Within DFT (LDA), YCu3Al2 (Cmmm) is found to have a cell volume (Z = 2) of 178.7 Å³. Y8GeAs4S3 (R-3m) was studied in DFT-r2SCAN, where its cell volume (hexagonal axes, Z = 3) equals 1130 Å³. SrCa2Cl6 (P-31m) was studied in r2SCAN+rVV10, where its cell volume (9 atoms) equals 259.7 Å³. ordered Ti0.8Zr0.2N (R-3m) was studied in DFT-PBEsol, where its cell volume (hexagonal axes, 30 atoms) equals 293.6 Å³. HgIn2GeP4 (I-42m) was studied in DFT-HSE06, where its cell volume (Z = 2) equals 384.0 Å³. Within PET-OMat-S (machine-learned potential), Ba4Sn2Sb5 (P2/m) is found to have a cell volume of 403.5 Å³, a number of atoms in the cell of 11 and a volume per atom of 36.68 Å³. Within DFT-PBEsol, Al2Ge2O7 (P4_32_12) is found to have a cell volume (44 atoms) of 467.3 Å³. ThMgAsN (R-3m) was studied in DFT-r2SCAN, where its cell volume (hexagonal axes, 24 atoms) equals 487.4 Å³ and its volume per atom equals 20.31 Å³. pure-silica chabazite (SiO2) (R-3m) was studied in r2SCAN+rVV10, where its cell volume (hexagonal axes, 108 atoms) equals 2368 Å³. Within DFT-PBE, Mn4OS3 (R3m) is found to have a cell volume (hexagonal axes, 24 atoms) of 475.9 Å³. Sr2ZnMoO6 (I4/m) was studied in DFT-PBE, where its cell volume equals 257.1 Å³ and its number of atoms in the cell equals 20. Within DFT-r2SCAN, La4Y2O9 (P3m1) is found to have a cell volume of 232.3 Å³ and a number of atoms in the cell of 15. ZrNiGa (P-62m) was studied in PET-MAD-S 1.6 (machine-learned potential), where its cell volume equals 140.7 Å³, its number of atoms in the cell equals 9 and its volume per atom equals 15.63 Å³. BiSbO2S (P-1) was studied in r2SCAN+D4, where its cell volume equals 194.2 Å³ and its number of atoms in the cell equals 10. C3HSe (P-1) was studied in r2SCAN+D4, where its cell volume (Z = 2) equals 133.8 Å³. Within revPBE+D3(BJ), InBNP (P3m1) is found to have a cell volume of 54.07 Å³, a number of atoms in the cell of 4 and a volume per atom of 13.52 Å³.